Simulation summary

monoclinic HfZr2TiSe8 (P2/m); rev-vdW-DF2; unit cell volume: 291.2 Å³; number of formula units Z: 1; volume per atom: 24.27 Å³
tetragonal Ca2Sb (I4/mmm); PBE; unit cell volume (12 atoms): 383.5 Å³
monoclinic K2Cd2TeSe2 (C2/m); r2SCAN+rVV10; unit cell volume (14 atoms): 459.9 Å³
Cs2BaCdAs2 (P-4m2); r2SCAN; unit cell volume: 229.9 Å³; number of formula units Z: 1
tetragonal TiCoCuAl (P4mm); r2SCAN; unit cell volume: 51.11 Å³; number of atoms in the cell: 4
Zn4HgSeTe4 (I4mm); LDA; unit cell volume: 478.9 Å³; number of atoms in the cell: 20
Rb2ZnSnTe4 (I-42m); r2SCAN; unit cell volume (16 atoms): 576.0 Å³
MgZn4O5 (P3m1); r2SCAN; unit cell volume (20 atoms): 236.8 Å³; volume per atom: 11.84 Å³
cubic VAg3 (Pm-3m); LDA; unit cell volume: 63.67 Å³; number of formula units Z: 1; volume per atom: 15.92 Å³
orthorhombic CsUVO6 (Pbcm); r2SCAN; unit cell volume: 666.7 Å³; number of formula units Z: 4
tetragonal VNi (P4/nmm); PET-OMat-S (machine-learned potential); unit cell volume (Z = 2): 48.16 Å³
cubic BaSnO3; SCAN; unit cell volume (5 atoms): 70.28 Å³